DFT results

| Crystal | Space group | Functional | Incompressibility [GPa] |
|---|---|---|---|
| AsHgP | R3m | r²SCAN+rVV10 | 30 |
| As2HfNbSi2 | P4mm | PET-OMat-S (machine-learned potential) | 131 |
| MgYAuAg intermetallic | F-43m | LDA | 95 |
| C3SiTa4 | Pmm2 | PBEsol | 247 |
| Fe7Ni3 intermetallic | C2/m | r2SCAN | 186 |
| FNa5Nd4O16Si4 | I-4 | r2SCAN | 101 |
| sodium nickel oxide NaNi3O6 | C2/m | r²SCAN+U+rVV10 | 79 |
| calcium rhodium palladium antimonide Ca2Rh4PdSb3 | P-4m2 | r2SCAN | 115 |
| lanthanum yttrium selenide LaY3Se4 | Pm-3m | r²SCAN+rVV10 | 84 |
| Al3HfPdRh2Zr2 | Amm2 | r2SCAN | 158 |
| HfAgNiCu intermetallic | Pmmm | PET-OMat-S (machine-learned potential) | 128 |
| BeCa3N2O | P4/mmm | r2SCAN | 99 |
| CoAl2 | I4/mmm | PBEsol | 152 |
| YMg4Rh5 intermetallic | P4/mmm | r2SCAN | 123 |
| RuPtAg | P4/nmm | r2SCAN | 204 |
| La2Au3Al4Sn | P-4m2 | r2SCAN | 96 |